Simulation summary

- tetragonal Ni₃CuMo₂Ti₆ (space group I4mm): DFT (LDA) (remark: doubtful: it includes the strain energy of another functional's geometry) ΔHf -0.2 eV/atom
- monoclinic tristrontium uranate (space group P2₁/c): DFT (r2SCAN) ΔHf -3.3 eV/atom; vs experiment: Sr3UO6 (P21): formation enthalpy -3263.5 kJ/mol, or -3.3824 eV/atom (single crystal, 298.15 K, solution calorimetry)
- monoclinic Sn₂Pt (space group P2₁/c): DFT (r2SCAN) ΔHf -0.4 eV/atom
- orthorhombic NiYSi (space group Pnma): DFT (r2SCAN) ΔHf -0.8 eV/atom
- hexagonal Zn₂CoSi (space group P6₃/mmc): DFT (r2SCAN) ΔHf -0.2 eV/atom
- monoclinic NbTiAg₂S₄ (space group P2₁/m): r2SCAN+rVV10 ΔHf -1.0 eV/atom
- trigonal NiTeS (space group P3m1), two-dimensional structure, layer count 1: MACE-MPA-0 (machine-learned potential) (remark: doubtful: it includes the strain energy of another functional's geometry) ΔHf -0.2 eV/atom
- Sr3Ca2Cu (space group Immm): DFT (r2SCAN) ΔHf 0.0 eV/atom
- hexagonal cobalt monogermanide (space group P6₃/mmc): DFT (r2SCAN) ΔHf 0.0 eV/atom
- monoclinic K₄H₄TeSSe₂ (space group Cm): hybrid DFT (HSE06) ΔHf -0.7 eV/atom
- monoclinic LaBaF₅ (space group C2/c): DFT (r2SCAN) ΔHf -4.4 eV/atom
- La2ScPt3Ge4 (space group P-4m2): DFT (r2SCAN) ΔHf -1.1 eV/atom
- CsTi3Bi4 (space group R-3m): r2SCAN+rVV10 ΔHf -0.4 eV/atom
- monoclinic PaYK₂Se₄ (space group P2/m): r2SCAN+rVV10 ΔHf -1.8 eV/atom
- orthorhombic potassium pentafluorobismuthate(III) (space group Pnma): r2SCAN+rVV10 ΔHf -2.9 eV/atom
- SrBiSe2F (space group P4/nmm): r2SCAN+rVV10 ΔHf -2.0 eV/atom
- PtIrTe3 (space group R-3m): r2SCAN+rVV10 ΔHf -0.3 eV/atom
- Sc5HfAg4 (space group P4/mmm): DFT (r2SCAN) ΔHf -0.2 eV/atom
- trigonal GaGeS₃ (space group P3̄1m): HSE06+D3(BJ) ΔHf -0.6 eV/atom
- trigonal Zn₂BeSe₂Te (space group P3m1): DFT (PBEsol) ΔHf -0.6 eV/atom
- Mg3Cu4Zn2 (space group C2/m): DFT (r2SCAN) ΔHf -0.2 eV/atom
- cubic GaInMg₂ (space group Fm3̄m): DFT (r2SCAN) ΔHf -0.1 eV/atom
- cubic spinel cadmium indate: r2SCAN0 ΔHf -1.7 eV/atom
- tetragonal AuRbSe₂ (space group P4/mbm): WC ΔHf -0.5 eV/atom
- monoclinic Sn₄AgAuCuCo (space group Cm): PET-OMat-S (machine-learned potential) ΔHf -0.1 eV/atom
- CaZrSO6 (space group P312): DFT (r2SCAN) ΔHf -2.4 eV/atom
- rhombohedral cadmium cyanamide (space group R3̄m): vdW-DF3-opt1 ΔHf 0.0 eV/atom
- monoclinic Pr₂B₅ (space group C2/c): DFT (r2SCAN) ΔHf -0.5 eV/atom
- orthorhombic zirconium triiodide (space group Pmmn): optB88-vdW ΔHf -1.0 eV/atom; vs experiment: ZrI3 (phase not stated): formation enthalpy -397.48 kJ/mol, or -1.0299 eV/atom (298 K)
- Ta4Pt5 (space group I4/mmm): hybrid DFT (HSE06) (remark: doubtful: it includes the strain energy of another functional's geometry) ΔHf -0.6 eV/atom
- tetragonal Be₂SeS (space group I4̄2d): DFT (r2SCAN) ΔHf -1.1 eV/atom
- FePdPt (space group P4mm): DFT (r2SCAN) ΔHf -0.2 eV/atom